Computed values

formula  space group  functional  color coordinate L*  CIELAB a* (+ red, − green)  CIE 1976 b* coordinate  C*
SnSr$_{3}$Ge$_{3}$  Cmcm, no. 63  r²SCAN  75  -1  -1  2
AlGaHf  Imma, no. 74  r²SCAN  81  0.00  2  2
Cu$_{6}$Ni$_{6}$Sr  Immm, no. 71  r²SCAN  79  0.00  3  3
Bi$_{4}$Pd$_{15}$Zr  P4/mmm, no. 123  r²SCAN  83  0.00  3  3
AuPdTi$_{2}$  P4/mmm, no. 123  r²SCAN  76  2  2  3
Mg$_{2}$Ca$_{6}$P  Fm$\bar{3}$m, no. 225  r²SCAN  71  13  0.00  13
PdCuGa2  P4/mmm  r²SCAN  86  0.00  4  4
YLa$_{3}$Ba$_{3}$Se$_{8}$  R$\bar{3}$m, no. 166  r2SCAN+rVV10  41  1  -12  12
Sn$_{3}$IrY$_{4}$  Pmm2, no. 25  r²SCAN  71  3  0.00  3
ordered Ta$_{0.5}$Nb$_{0.5}$S$_{2}$  P$\bar{6}$m2, no. 187  r2SCAN+rVV10  60  1  -5  5
In$_{2}$BiS$_{4}$  Imma, no. 74  r2SCAN+rVV10  56  1  -7  7
Zn2InAs2  P-3m1  r²SCAN  76  -1  -2  2
CaLaNi4Ge2  P-6m2  r²SCAN  74  0.00  4  4
Al$_{2}$Pt$_{4}$TiTh  R$\bar{3}$m, no. 166  r²SCAN  78  -1  4  4
YMg2Sn  P4/mmm  r²SCAN  79  -3  -3  4
Pd$_{3}$Ca$_{2}$As  R$\bar{3}$m, no. 166  r²SCAN  80  -1  2  2
In$_{2}$PdMg$_{4}$  Cmmm, no. 65  r²SCAN  85  -1  -1  1
InCuNi$_{2}$  I4/mmm, no. 139  r²SCAN  77  1  4  4
Pd$_{3}$Rh$_{2}$Y  Cmmm, no. 65  r²SCAN  84  1  3  3
Y3Al  Pm-3m  r²SCAN  80  3  11  12
Y$_{8}$PTe$_{4}$Se$_{3}$  R$\bar{3}$m, no. 166  r2SCAN+rVV10  63  9  18  20
AuPdLa  P$\bar{6}$2m, no. 189  r²SCAN  71  6  2  6
Sn$_{2}$AuAgLa$_{2}$  P3m1, no. 156  r²SCAN  78  6  1  6
HfZrC  C2/m  r²SCAN  67  10  2  10
BiInAu$_{2}$  Pm, no. 6  r²SCAN  90  1  2  2
CaAg4Ga2  R-3m  r²SCAN  92  -2  10  10
IrZr$_{2}$P  P2$_{1}$/m, no. 11  r²SCAN  74  1  2  2
Zr3Co2RuGa3  P-62m  r²SCAN  77  -1  1  1
W$_{5}$Sb$_{4}$  I4/m, no. 87  r²SCAN  72  2  1  2
Sn$_{4}$PdCo  R$\bar{3}$m, no. 166  r²SCAN  78  8  -2  8
ZnNiTi$_{2}$  P4/mmm, no. 123  r²SCAN  75  0.00  2  2
ZnPd$_{5}$Zr  P4/mmm, no. 123  r²SCAN  80  -4  -8  9